DFT (r2SCAN) run on HgGa₄Sb₄Te(112̄0) surface (space group R3m) finished: adsorption energy of whole H2S in r2SCAN = -0.63 eV